Simulation summary

Sc2MgHf2 intermetallic [P-3m1, No. 164] / r²SCAN / interstitial electron count per f.u. 0.11
LaY3 intermetallic [P63/mmc, No. 194] / r²SCAN / interstitial electron count per f.u. 0.10
Sr6PS4 [Cmcm] / r2SCAN+rVV10 / interstitial electron count per f.u. 0.30
barium telluride (Ba6Te5) [C2/m, No. 12] / r2SCAN+rVV10 / interstitial electron count per f.u. 0.42
Sr5Au2In [I4/mcm] / r²SCAN / interstitial electron count per f.u. 0.02
hafnium silicide (Hf8Si) [I4/mmm, No. 139] / r²SCAN / interstitial electron count per f.u. 0.03
Ca6Mg2Ir [Fm-3m] / r²SCAN / interstitial electron count per f.u. 0.74